Simulation summary

We ran PET-MAD-S 1.6 (machine-learned potential) on BaSrTi₂O₆ (BST50) in #225 and found that its unit-cell volume (40 atoms) is 494.1 Å³.